Calculated properties

| Compound | Symmetry | System | Functional | Remark | Result |
|---|---|---|---|---|---|
| monoclinic cobalt hydroxychloride | C2/m | (31-1) surface plane, Co2O4H4 termination above OHCl, from the bulk band edges | r2SCAN+U | - | surface ionization potential (IP) 5.41 eV |
| monoclinic Ag6ScY | C2/m | - | DFT-r2SCAN | - | V_zz at the Y nucleus 4.20 ×10²¹ V/m²; EFG asymmetry (Y) 0.23; V_zz at the Sc nucleus 1.64 ×10²¹ V/m²; EFG asymmetry (Sc) 0.50; abs(C_Q) for Sc 8.71 MHz; highest nuclear quadrupole resonance frequency of scandium 1.82 MHz |
| IZO glass (Zn:In = 54:46) | - | - | r2SCAN+rVV10 | a learned potential made the glass | material density 6.27 g/cm3 |
| tetragonal InVW | P4/nmm | - | DFT-r2SCAN | - | D_calc 10.90 g/cm3; E_coh 4.93 eV per atom; N(E_F) 0.512 per eV per atom |
| monoclinic iron(II) chloride | C2/m | - | r2SCAN+U+rVV10 | - | effective mass of electrons 2.20 mₑ |
| stannite Cu2HgS4Sn | - | ε = +2% along [110], all other strain components zero | DFT-r2SCAN | - | energy relative to the unstrained structure 2.990 meV per atom; axial stress under uniaxial loading (tensile positive) 2.223 GPa |
| 3R-niobium diselenide | - | - | HSE06+D3(BJ) | - | average DOS within approximately ±0.2 eV of the Fermi level 0.676 states/eV per atom; mean carrier speed at the Fermi energy 3.356 10⁵ m/s |
| BaPdPtSn | R3m | - | DFT-r2SCAN | - | ε″ (interband, 0.5 eV) 29; ε″ (interband, 0.75 eV) 13; ε″ (interband, 1 eV) 7.6; ε″ (interband, 1.25 eV) 6.4; ε″ (interband, 1.5 eV) 9.6; ε″ (interband, 2 eV) 8.7 |
| La3Pd3Zn | Cmcm | - | DFT-r2SCAN | - | CIELAB lightness L* 78; redness (a*) 1; color parameter b* 14; chroma (C*_ab) 14 |
| zinc-blende GaAs | F-43m | electrons | HSE06 + spin-orbit coupling | - | thermopower S with 1e+18 carriers/cm³ at 600 K -252 μV K⁻¹; thermopower S with 1e+19 carriers/cm³ at 600 K -128 μV K⁻¹; thermopower S with 1e+20 carriers/cm³ at 600 K -130 μV K⁻¹ |
| cubic zirconium oxysulfide (100) with a cubic titanium nitride (100) overlayer | - | - | r2SCAN+rVV10 | this method failed a lab check: work of separation | separation work 1.81 J/m^2 |
| BaOsO4I | C2/m | - | DFT-HSE06 | - | computed energy gap 1.72 eV |
| rhombohedral HfMnO3 | R-3 | - | a learned potential, on a structure that the potential relaxed and DFT didn't | - | MLIP-relaxed volume (no DFT relaxation) 12.10 A^3/atom; MLFF formation energy E_form of the MLFF-optimised structure without DFT re-optimisation -3.125 eV per atom; energy relative to competing phases from a machine-learning potential, on a geometry optimized with the potential but not with DFT 34 meV per atom |
| orthorhombic AlB6MgY | Pmma | (012) surface plane | DFT-r2SCAN | - | surface energy γ 2.06 J/m^2 |
| rhombohedral BiI3 | R-3 | holes | HSE06 + spin-orbit coupling | - | (PF/τ)_max (300 K) 15 ×10¹⁰ W/(m K² s); (PF/τ)_max (600 K) 18 ×10¹⁰ W/(m K² s); (PF/τ)_max (900 K) 19 ×10¹⁰ W/(m K² s) |
| cubic Se3TeZn4 | P-43m | Te antisite on the Zn site | r2SCAN+rVV10 with HSE06 band edges | - | E(+2/+1) - E_VBM 0.39 eV; E_CBM - E(+2/+1) 1.74 eV; E(+1/0) - E_VBM 0.73 eV; E_CBM - E(+1/0) 1.39 eV; E(0/-1) - E_VBM 1.61 eV; E_CBM - E(0/-1) 0.51 eV |